crystal & symmetry & theory & result \\
\hline
monoclinic CsI3Pd & C2/m & DFT (LDA) & lowest optical-branch frequency at the BZ center (negative for an imaginary mode) 25.33 cm-1 \\
Cu2SiO4 & P42/nnm & r2SCAN+U & maximum local magnetic moment 0.69 Bohr magnetons; saturation magnetic polarisation J_s 0.00 T; energy gain of the FM state over the most stable alternative spin configuration -16 meV per magnetic atom \\